DFT results

At the DFT-PBEsol level, Sc₂Ge₂O₇ [P2₁/c] shows a unit cell volume of 270.0 Å³ and a number of atoms in the cell of 22. At the PET-OMat-S (machine-learned potential) level, MnAsO₃ [R3m] shows a unit cell volume (hexagonal axes) of 203.9 Å³ and a number of atoms in the cell of 15. According to r2SCAN+rVV10, CaSrCl₄F₁₆ [P422] has a unit cell volume (22 atoms) of 346.3 Å³ and a volume per atom of 15.74 Å³. At the DFT-HSE06 level, GaCu₂S₃ [Cm] shows a unit cell volume of 222.3 Å³ and a number of formula units Z of 2. At the DFT-r2SCAN level, Re₂TiO₆ [P3̄1m] shows a unit cell volume of 92.97 Å³ and a number of formula units Z of 1. At the PBE+D3(BJ) level, NbWS2Se2 [P-6m2] shows a unit cell volume of 115.3 Å³ and a number of atoms in the cell of 6. According to DFT-r2SCAN, Cu₃MgCa₂As₄ [P4̄m2] has a unit cell volume of 186.7 Å³ and a number of formula units Z of 1. At the r2SCAN+rVV10 level, NO₂Cu₂F₅ [C2/c] shows a unit cell volume (Z = 4) of 454.4 Å³. According to DFT-HSE06, Nb₂Ca₃O₈ [I4₁/a] has a unit cell volume of 1367 Å³ and a number of formula units Z of 8. According to DFT-r2SCAN, TlTaS3 [Pnma] has a unit cell volume (Z = 4) of 475.2 Å³. According to DFT-r2SCAN, Ba2SmInTe5 [Cmc21] has a unit cell volume (Z = 4) of 1355 Å³. At the DFT-r2SCAN level, BeZnSnGeP4 [Aem2] shows a unit cell volume of 640.2 Å³ and a number of atoms in the cell of 32. At the DFT-r2SCAN level, V₃ZrN₄ [I4/mmm] shows a unit cell volume of 153.6 Å³ and a number of atoms in the cell of 16. According to DFT-r2SCAN, Zn₈Ag₂Au₃Cu [Pm] has a unit cell volume (Z = 1) of 225.6 Å³. At the r2SCAN+rVV10 level, SnIn₂AuBa [I4mm] shows a unit cell volume of 275.5 Å³ and a number of atoms in the cell of 10. At the DFT-PBEsol level, LiCsGeF₆ [P312] shows a unit cell volume (9 atoms) of 151.3 Å³ and a volume per atom of 16.81 Å³. At the r2SCAN+rVV10 level, PdCsCl₃ [Pm3̄m] shows a unit cell volume (5 atoms) of 124.7 Å³. According to DFT-PBE, Pb3Sn2S4Se [R3m] has a unit cell volume (hexagonal axes, 30 atoms) of 805.3 Å³. According to BEEF-vdW, MgAl2Te4 [R-3m] has a unit cell volume (hexagonal axes) of 696.4 Å³ and a number of formula units Z of 3. According to r2SCAN+rVV10, BaFeN [P4/nmm] has a unit cell volume of 117.8 Å³, a number of formula units Z of 2 and a volume per atom of 19.63 Å³. According to rSCAN, wurtzite MgSe has a unit cell volume of 104.6 Å³ and a number of atoms in the cell of 4. At the DFT-PBEsol level, β-quartz GeO₂ [P6₂22] shows a unit cell volume of 148.0 Å³ and a number of atoms in the cell of 9. According to DFT-r2SCAN, Ga₅Ir₃Ca₂ [Ibam] has a unit cell volume (Z = 4) of 721.6 Å³. According to DFT-r2SCAN, Mo₃Lu₂O₁₂ [I4₁/a] has a unit cell volume of 876.5 Å³ and a number of formula units Z of 4. According to DFT-r2SCAN, GaIn₃N₄ [Pmc2₁] has a unit cell volume of 230.4 Å³ and a number of formula units Z of 2. According to DFT (LDA), ReZrS₂Te₂ [P6̄m2] has a unit cell volume (Z = 1) of 131.2 Å³ and a volume per atom of 21.87 Å³. According to DFT-PBE, MoP₂ [C2/m] has a unit cell volume of 176.5 Å³ and a number of formula units Z of 4. According to BEEF-vdW, VNbTaSi₆ [P2] has a unit cell volume of 126.3 Å³, a number of atoms in the cell of 9 and a volume per atom of 14.04 Å³. At the DFT-r2SCAN level, Al₄Co₂Sc₃ [P6̄] shows a unit cell volume of 148.0 Å³ and a number of formula units Z of 1. According to WC, LiGaCl4 [I-4] has a unit cell volume (Z = 2) of 348.6 Å³ and a volume per atom of 29.05 Å³. According to PET-OMAD-S (machine-learned potential), Li₂BeBr₄ [I4̄2m] has a unit cell volume of 361.9 Å³ and a number of formula units Z of 2. At the EAM (force field) level, PtNi5 [Pmmm] shows a unit cell volume of 67.85 Å³, a number of formula units Z of 1 and a volume per atom of 11.31 Å³.